Calculated properties

| formula | symmetry | method | remark | result |
|---|---|---|---|---|
| MgCd₃O₄ | Pm3̄m, no. 221 | r2SCAN | - | conventional cell volume (8 atoms) 99.81 Å³; volume per atom 12.48 Å³ |
| h-BN | P6₃/mmc, no. 194 | rev-vdW-DF2 | - | unit cell volume (4 atoms) 35.78 Å³ |
| Ir₄SiGe | P6̄m2, no. 187 | RPBE | - | unit cell volume (6 atoms) 87.04 Å³; volume per atom 14.51 Å³ |
| Sr2MgZnN | P4/mmm | PBEsol | - | volume of the unit cell (Z = 1) 116.7 Å³ |
| WNbS₂Se₂ | P3m1, no. 156 | GFN1-xTB (tight binding) | doubtful: it relaxed to a cell whose proportions differ from the given one's by over 8% | unit cell volume (Z = 1) 103.9 Å³ |
| Sc₂Hf₁₄Ga₅C₁₀Br | P6̄m2, no. 187 | r2SCAN | - | unit cell volume (Z = 1) 491.2 Å³ |
| CsSnI₂Cl | P4/mmm, no. 123 | r2SCAN | - | cell volume V (Z = 1) 218.7 Å³ |
| Ba3HfTi2O9 | Amm2 | PBEsol | - | unit-cell volume (30 atoms) 400.1 Å³ |